Simulation summary

Crystal & Space group & Method & Result \\
\hline
AlBeO4V & #62 & r2SCAN meta-GGA & volume of the unit cell 246.7 Å³; number of formula units Z 4 \\
Mg2Y2Ag3Au & I4mm & HSE06 hybrid DFT & volume of the unit cell 340.8 Å³; number of atoms in the cell 16 \\
AgCrS2 & #160 & r2SCAN meta-GGA & volume of the unit cell (hexagonal axes, Z = 3) 219.4 Å³ \\
Al2Fe9Pt & #164 & GGA-PBEsol & volume of the unit cell (12 atoms) 141.3 Å³ \\
As4Ga5Sb & #82 & GFN1-xTB (tight binding) & volume of the unit cell 500.0 Å³; number of formula units Z 2 \\
Pd3Sn & #139 & GGA-PBEsol & volume of the unit cell 125.4 Å³; number of formula units Z 2 \\
PdNiGe2 & Pmn21 & GGA-PBEsol & volume of the unit cell 116.5 Å³; number of atoms in the cell 8 \\
VO2 & Fd-3m & HSE06 hybrid DFT & volume of the unit cell 537.4 Å³; number of formula units Z 8 \\